DFT results

Calculations on LuSCl (Pmmn) with r2SCAN+rVV10 yield a calculated min. direct gap of 3.15 eV.

With HSE06, we obtain for chlorine at the oxygen position (Cl(O)) in auric oxide (Fdd2) (site 8a at 0 0 0.06) a trap level Et − Ev (+1/0) of 1.73 eV, a trap depth Ec − Et (+1/0) of 0.79 eV, a trap level Et − Ev (0/−1) of 2.11 eV and a trap depth Ec − Et (0/−1) of 0.40 eV.

Calculations on Y2Cu2O5 (Pna21) with r2SCAN yield an elastic constant C11 of 222 GPa, an elastic constant C12 of 76.5 GPa, an elastic constant C13 of 110 GPa, an elastic constant C22 of 196 GPa, an elastic constant C23 of 86.3 GPa and an elastic constant C33 of 217 GPa.

Calculations on Pd8Bi4Se (Pmm2) with r2SCAN yield a number of electrons in occupied 4p states per Se atom of 4.4 and an occupied Se 4p band center relative to the Fermi level of -4.10 eV.

With r2SCAN+rVV10, we obtain for Rb2Y2Te3Se (P3m1) an enthalpy of formation of -1.74 eV atom⁻¹.

Calculations on CaGa2SnO6 (R3) with r2SCAN yield an elastic constant C11 of 308 GPa, an elastic constant C12 of 156 GPa, an elastic constant C13 of 88.1 GPa, an elastic constant C33 of 237 GPa, an elastic constant C44 of 62.9 GPa and an elastic constant C14 of 15.9 GPa.

Calculations on orthorhombic LaInO3 (Pnma) (at 300 K) with r2SCAN yield a lattice thermal conductivity along the a axis of 4.0 W/mK, a LTC along the b-axis of 3.9 W/mK and a lattice thermal conductivity along the c axis of 4.0 W/mK.

Calculations on NdAlSi2 (P-3m1) with HISS yield a mean atomic volume of 20.4 A^3/atom.

Calculations on Ca5Si2N6 (C2/m) with DD-r2SCANH yield a calculated VBM–CBM gap of 4.44 eV.

With r2SCAN, we obtain for monoclinic strontium metaniobate an electron–LO-phonon coupling constant αe of 3.81, a binding energy of the electron polaron of 307 meV and a ⟨ħω_LO⟩ of 77 meV.

Calculations on Rb2ThSi3O9 (P6_3/m) with r2SCAN yield a calculated VBM–CBM gap of 5.23 eV.

With r2SCAN+rVV10, we obtain for TlLaBr4 (C2/c) a mean atomic volume of 39.9 A^3/atom.

With r2SCAN+rVV10 with HSE06 band edges, we obtain for BeO(11-20) [P6_3mc] on a MgF2(100) [P4_2/mnm] substrate a VBO (BeO relative to MgF2) of 2.48 eV and a CBO (BeO relative to MgF2) of 2.45 eV.

Calculations on ScLa2Zn3 (P4/mmm) with PBEsol yield a K0 of 60 GPa.

With SG4, we obtain for the (010) facet of Ga5PAs3Sb (Cm) (8.1 Å film) a calculated lowest direct bandgap of 1.139 eV.

Calculations on TeSe2 (P2_1/c) with r2SCAN+rVV10 yield a nearest-neighbour Se–Se distance of 2.38 Å and a NN Te–Se separation of 2.60 Å.

With r2SCAN, we obtain for AlBP2 (P3m1) a calculated lowest direct bandgap of 1.594 eV.

Calculations on a neutral native lanthanum interstitial (La(i)) in LaPd4Al (Cmmm) (36-atom cell, from the pure elements) with BLYP (remark: doubtful: it includes the strain energy of another functional's geometry) yield an energy of formation of 3.40 eV.

Calculations on Si5C3 (P-4m2) with r2SCAN yield a mean atomic volume of 13.3 A^3/atom.

With r2SCAN+rVV10, we obtain for glassy (HfO2)0.697(La2O3)0.124(ZrO2)0.18 (remark: a learned potential made the glass) a ρ of 8.000 g/cm^3, a Young's modulus of 123 GPa, an avg. CN of cations of 6.47, a mean bond length ⟨d⟩ of 2.201 Å and a formation energy per atom (E_form) of -3.74 eV atom⁻¹.

Calculations on TaSiP (P4/nmm) (spin-orbit: if heavy) with the Boltzmann equation for a metal (on r2SCAN's electron-phonon coupling, with PBEsol's spin-orbit correction) yield an electron-phonon resistivity ρe-ph at T = 300 K of 53.74 micro-ohm cm, an electrical resistivity due to phonon scattering at 300 K in the direction of highest conductivity (r²SCAN plus any spin-orbit coupling correction) of 49.51 micro-ohm cm, a resistivity along the most resistive direction divided by that along the least resistive (r²SCAN, any spin-orbit correction included) of 1.31, a r2SCAN electron mean free path at 300 K, including any spin-orbit correction of 7.4 nm, a τ_Drude (300 K, r2SCAN, SOC-corrected where applicable) of 15.8 fs and a r2SCAN resistivity of a square wire of width 8 nm at 300 K, including any spin-orbit correction of 84.6 micro-ohm cm.

Calculations on oxygen at the selenium position (O(Se)) in 2H-molybdenum diselenide (in the growth that favours it most) with r2SCAN+rVV10 with HSE06 band edges (remark: The perfect crystal gains by a distortion that a defect or a carrier set off in another calculation, so it is probably unstable at 0 K, and these numbers are for the undistorted form) yield a formation energy (charge 0, Fermi level at VBM) of 0.65 eV.

With HSE06+D3(BJ), we obtain for CdSnS3 (R-3) a minimum optical phonon frequency ω_min at the Γ point (imaginary modes negative) of 46.86 1/cm.

With r2SCAN+rVV10 shifted to the HSE06 gap, we obtain for Pb2Cu2Cl7 (C2/m) a calculated absorption edge offset above Eg of 0.08 eV, a direct absorption onset at α = 10 μm⁻¹ of 1.20 eV and a η_max of an ideal 0.5 μm thick solar cell (direct transitions only) of 26.7 %.

Calculations on RaBe2P2 (I4/mmm) with r2SCAN yield a convex hull distance ΔE_hull of 0.0 meV/atom, a cohesion energy of 3.95 eV atom⁻¹, a mass density of 5.37 g/cm^3 and a ΔHf (incl. SOC) of -0.788 eV atom⁻¹.

With r2SCAN, we obtain for NiGa2 (Pmm2) a shear modulus μ of 65 GPa and a Young's modulus of 166 GPa.

Calculations on Ba4Zn2Sb3P (Cm) with PBEsol yield an enthalpy of formation of -0.89 eV atom⁻¹.

With r2SCAN+U, we obtain for RbMnPO4 (P2_1) a convex hull distance ΔE_hull of 0.0 meV/atom and a mass density of 3.49 g/cm^3.

Calculations on the (100) facet of bcc gold (top layer half a layer of Au, then Au) with r2SCAN yield an E_surf of 1.12 J m-2. As measured, Au (Fm-3m) has a mean surface energy of 1.41 J/m² (near melting point).

Calculations on sulfur at the phosphorus position (S(P)) in wurtzite gallium(III) phosphide (P6_3mc) (in the growth that favours it most) with r2SCAN with HSE06 band edges (remark: further charges may be stable) yield an energy of defect formation with the Fermi level at the gap centre of 0.60 eV.

Calculations on Ca8Al2Ge (Immm) with r2SCAN yield an average Bader charge of Ca of 1.16 e, an average Bader charge of Al of -3.16 e and an average Bader charge of Ge of -3.00 e.

Calculations on Al8P4As3Sb (P3m1) with PBEsol (remark: doubtful: the gap is so narrow that the bands may be inverted) yield a hole eff. mass (directional harmonic avg.) of 0.282 m_e.